anhydrite (CaSO4) [Cmcm], electrons | r2SCAN + spin-orbit coupling | Seebeck coefficient at 600 K (doping 1e+18 per cm³) -501 μV/K | Seebeck coefficient at 600 K (doping 1e+19 per cm³) -305 μV/K | Seebeck coefficient at 600 K (doping 1e+20 per cm³) -130 μV/K
hexagonal CaGa₄Al [P6/mmm] | r²SCAN | colour CIELAB (L*) 89 | colour CIELAB (a*) 1 | colour CIELAB (b*) -4 | colour CIELAB (C*) 4
triclinic Cu₃Nb₂O₈ [P1̄], for T = 600 K | r²SCAN | frequency below which heat is carried in 100 nm grains (50%) 65 cm-1 | frequency below which heat is carried in 100 nm grains (90%) 311 cm-1
orthorhombic SnPb₂TeO₄Br₂ [Amm2], (100) in-plane biaxial strain of -2.4% | GGA-PBEsol | hole mass (harmonic mean over directions) 0.851 m_e | energy relative to the unstrained cell 7.701 meV/atom | mean in-plane stress, positive in tension -2.778 GPa
hexagonal SrPd₂Zn₃ [P6/mmm] | r²SCAN | interband ε2 (0.5 eV) 54 | interband ε2 (0.75 eV) 31 | interband ε2 (1 eV) 20 | interband ε2 (1.25 eV) 17 | interband ε2 (1.5 eV) 15 | interband ε2 (2 eV) 8.8
m-zirconia, Ge on the Zr site adjacent to La on the Zr site | r²SCAN | transition level above valence band (0/-1) 0.55 eV | transition level above valence band (-1/-3) 3.42 eV
monoclinic Zr₂W₄Al₃C₃ [C2/c] | r²SCAN | states at the Fermi level 0.45 per eV per atom
tetragonal Sr₃Fe₂O₄Cl₂ [I4/mmm] | r2SCAN+U | mean phonon frequency (Sr) 131 cm-1 | mean phonon frequency (Fe) 220 cm-1 | mean phonon frequency (O) 352 cm-1 | mean phonon frequency (Cl) 152 cm-1
trigonal MgCd₃STe₃ [P3m1] | PET-MAD-S 1.6 (machine-learned potential) | volume 32 Å³/atom
TiN (001) on a Ta-terminated Ta₂B (001) substrate | r2SCAN+rVV10 | work of separation 3.69 J/m² | contact angle 0 degrees | spacing 2.26 Å
monoclinic Bi₂SnS₄ [C2/m] | r2SCAN+rVV10 | energy above hull 45 meV/atom | cohesive energy 3.41 eV/atom | density 6.19 g/cm³ | formation energy with spin-orbit coupling -0.337 eV/atom
trigonal Ba₆NiCu [P3̄1c] | r²SCAN | volume 50 Å³/atom
tetragonal SrAgSi₃ [I4mm] | r²SCAN | electrons per atom (filled shells, Ag 4d) 9.7 | band centre from the Fermi level (filled shells, Ag 4d) -5.92 eV | electrons per atom (filled shells, Si 3p) 3.0 | band centre from the Fermi level (filled shells, Si 3p) -3.69 eV
Y3SiTe2 [Immm] | r2SCAN+rVV10 | electrons per atom (filled shells, Y 4d) 2.1 | band centre from the Fermi level (filled shells, Y 4d) -3.10 eV | electrons per atom (filled shells, Si 3p) 3.3 | band centre from the Fermi level (filled shells, Si 3p) -1.94 eV | electrons per atom (filled shells, Te 5s) 1.6 | band centre from the Fermi level (filled shells, Te 5s) -12.52 eV
Tl2MnI2Br2 [C2/m] | r2SCAN+U+rVV10 | sizes of spin moments (with spin-orbit coupling, Mn) 4.50 μB
a-In–Ge–Zn–O (26.9 at.% In, 7.5 at.% Ge, 5.1 at.% Zn and 60.5 at.% O) | r2SCAN+rVV10 (remark: a learned potential made the glass; this method failed its lab check; its conductivities tend to be low) | Allen-Feldman thermal conductivity at 300 K 0.738 W/(m K) | thermal diffusivity at 300 K 0.297 mm²/s